DFT results

| compound | symmetry | system | functional | remark | result |
|---|---|---|---|---|---|
| Cd2Si2AsP3 | C2 | As vacancy (VAs), Δμ at the growth limit of lowest defect ΔH_f | r²SCAN with HSE06 band edges | - | E_form at the VBM (q = -3) 7.57 eV |
| C11H13N2O5PZn | P21 | - | r²SCAN+rVV10 | - | hole effective mass along b 2.0 m₀; hole effective mass along the a axis 47 m₀ |
| Ra2NiWO6 | Fm-3m | - | r²SCAN+U | - | Néel temperature T_N 28 K; T_MF 38 K; Weiss temperature θ_W -40 K; magnon band width 10 meV |
| HfZr5In6 | Immm | - | DFT (r2SCAN) | - | bare intraband plasma frequency ħω_p 4.71 eV; unscreened plasma energy (minimum over polarisation directions) 3.97 eV; lowest volume plasmon energy E_p 14.29 eV; percentage of solar radiation absorbed by an opaque slab 47 %; daylight transmission at 10 nm thickness 29 %; spectral width of the indefinite-permittivity range 0.00 eV |
| Mg2CrF6 | P42/mnm | - | r²SCAN+U | - | DOS effective mass m_d* of the conduction band 7.7 m₀; conduction-band effective DOS at 300 K 5.3e+20 cm⁻³; energy of the next same-spin conduction band above the lowest conduction band 0.00 eV; energy separation to the opposite-spin conduction band minimum 1.09 eV; hole DOS mass m_dh 36 m₀; effective density of states for holes at T = 300 K 5.3e+21 cm⁻³ |
| BaRh2AsP | I4mm | - | DFT (r2SCAN) | metallic, and in good metals electrons carry most of the heat | electronic heat conductivity λ_e at 300 K by the Wiedemann–Franz–Lorenz law 18 W/(m K); bulk-to-shear modulus ratio 1.92; longitudinal elastic wave velocity (v_l) 4.54 km s⁻¹; transverse elastic wave velocity v_t 2.52 km s⁻¹; mean sound speed 2.80 km s⁻¹; Debye temperature θ_D 304 K; minimum lattice thermal conductivity 0.71 W/(m K) |
| TaNbPd4 | Pmmm | - | hybrid DFT (HSE06) | doubtful: it includes the strain energy of another functional's geometry | E_f -0.56 eV per atom |
| Ta2Pd9Ga | P4/mmm | - | DFT (r2SCAN) | - | DOS at the Fermi level 0.61 per eV per atom |
| germanium ditelluride (GeTe2) | P63mc | - | r²SCAN+rVV10 | - | cell volume per atom 27.2 A^3/atom |
| MnRh2Pt | P4/mmm | - | DFT (r2SCAN) | - | average Bader volume of Mn 9.7 Å^3; average Bader volume of Rh 14.8 Å^3; average Bader volume of Pt 17.2 Å^3 |
| Ca4ZnSe5 | R-3m | - | DFT (LDA) | doubtful: it includes the strain energy of another functional's geometry | E_f -1.72 eV per atom |
| bcc Cs(100) grown on cubic TiN(100) | - | - | r²SCAN+rVV10 | - | work of separation 0.342 J m-2; closest atomic contact across the interface 3.28 Å; contact potential difference V_CPD -0.719 eV |
| K2PbI4 | Cmmm | - | r²SCAN+rVV10 | - | closest Pb–I contact distance 3.25 Å; closest K–I contact distance 3.45 Å |
| LiAg3Br4 | I-42m | neutral Ag vacancy (VAg) (site 2 of 2), 32-atom host supercell, chemical potentials taken from the elemental phases | hybrid DFT (HSE06) | doubtful: it includes the strain energy of another functional's geometry | formation enthalpy 1.97 eV |
| YPt3Ge | P4mm | - | hybrid DFT (HSE06) | - | electronic DOS in a window of about ±0.2 eV centered on the Fermi energy 0.336 states/eV per atom; polycrystalline shear modulus in the Voigt-Reuss-Hill approximation 57.65 GPa; E_Hill 151.6 GPa; stiffness matrix element C11 214.0 GPa; stiffness matrix element C12 105.3 GPa; stiffness matrix element C13 94.10 GPa |
| Zr6Pd7Al16 | Fm-3m | - | PBEsol+DMFT at 600 K with a fixed double counting, paramagnetic | - | paramagnetic DMFT band gap 0.0 eV; DMFT quasiparticle mass enhancement m*/m_b 1.00; linear specific-heat coefficient γ (DMFT, per f.u.) 20.9 mJ/(mol K²); instantaneous on-site magnetic moment m_inst (DMFT) 0.737 μB; long-time μ_loc (DMFT) 0.00 μB |
| bixbyite indium oxide | Ia-3 | In vacancy (VIn) | PBE0 | the host may rearrange around v_In(+1) | charge-state transition level (+1/0) referenced to the VBM 1.21 eV |
| manganese disilicide (MnSi2) | P4/mmm | (100) slab, outermost layer Mn, subsurface 2 Si and, on the other side, outermost layer 2 Si, subsurface Mn | DFT (r2SCAN) | - | avg. surface energy γ_s 2.00 J m-2; average isotropic surface stress (positive = tensile) -0.8 N/m |
| RhIrZnSn | F-43m | - | DFT (r2SCAN) | - | CIE 1976 lightness 75; color coordinate a* -4; CIE b* 4; C* 6 |
| Ba8PdPt2Au | P2/m | - | DFT (r2SCAN) | - | ρλ figure of merit along the worst transport axis 60.4 ×10⁻¹⁶ Ω m² |
| FeCo3Al2 | P4/mmm | (110) surface | DFT (r2SCAN) | - | WF 4.91 eV |
| KCrH4 | P-1 | - | hybrid DFT (HSE06) | - | computed band-gap energy 4.24 eV |
| Ba2Bi2O5 | P4/mmm | free holes | HSE06 + SOC | - | Seebeck coefficient α for a doping density of 1e+18/cm³ at 600 K -33 μV/K; Seebeck coefficient α for a doping density of 1e+19/cm³ at 600 K -29 μV/K; Seebeck coefficient α for a doping density of 1e+20/cm³ at 600 K 14 μV/K |
| CsRbMoO4 | P21/m | - | DFT (r2SCAN) | - | Cs-site V_zz -2.32 ×10²¹ V/m²; EFG asymmetry parameter η at the Cs site 0.77; Cs quadrupolar coupling constant C_Q (absolute value) 0.192 MHz; highest-frequency Cs NQR line 0.039 MHz; Rb-site V_zz -4.53 ×10²¹ V/m²; EFG asymmetry parameter η at the Rb site 0.71 |